DFT results

PBEsol run on Au5InSb2 (P2_1/m, no. 11) finished: unit cell volume = 342.0 Å³, number of atoms in the cell = 16
r2SCAN run on PmCo2Si2 (I4/mmm) finished: unit cell volume = 152.1 Å³, number of formula units Z = 2
SevenNet-0 (machine-learned potential) run on Cd2ORb2Se2 (P-1, no. 2) finished: unit cell volume (Z = 1) = 202.5 Å³
PET-OMAD-S (machine-learned potential) run on Cu3GaIn2O6 (C2/m, no. 12) finished: unit cell volume = 304.3 Å³, number of atoms in the cell = 24
r2SCAN run on GeSi3Ta2 (P4/nmm, no. 129) finished: unit cell volume = 178.7 Å³, number of atoms in the cell = 12
revPBE run on AlGaN2 (P3m1, no. 156) finished: unit cell volume = 139.3 Å³, number of formula units Z = 3
HSE06 run on AgCuMgS4Si (I-4, no. 82) finished: unit cell volume (16 atoms) = 323.9 Å³, volume per atom = 20.25 Å³
optB86b-vdW run on ZrSSe (P3m1) finished: unit cell volume (Z = 2) = 144.8 Å³
PBEsol run on Al3Ru4Ti (Fmmm, no. 69) (remark: doubtful: it relaxed to a cell whose proportions differ from the given one's by over 8%) finished: unit cell volume = 430.7 Å³, number of atoms in the cell = 32
r2SCAN run on KNaS (P63/mmc) finished: unit cell volume (Z = 2) = 152.6 Å³
OFR2 run on Nb3P4 (Immm) finished: unit cell volume = 215.2 Å³, number of atoms in the cell = 14, volume per atom = 15.37 Å³
PET-OMat-S (machine-learned potential) run on cubic FOY (F-43m, no. 216) finished: unit cell volume = 158.9 Å³, number of atoms in the cell = 12
PBEsol run on CaCu2NaS4Y (P-42m, no. 111) finished: unit cell volume = 206.1 Å³, number of atoms in the cell = 9
r2SCAN+rVV10 run on AgInSe3Sn (Cmcm, no. 63) finished: unit cell volume (Z = 4) = 594.2 Å³, volume per atom = 24.76 Å³
PBEsol run on CaO6PbSn2 (P4/mmm, no. 123) finished: unit cell volume = 132.7 Å³, number of formula units Z = 1, volume per atom = 13.27 Å³
LDA run on AlN2Sc (P4/mmm, no. 123) finished: unit cell volume = 38.85 Å³, number of formula units Z = 1